BiLiPb [P4/nmm, No. 129] by mBEEF -> formation energy -0.3 eV per atom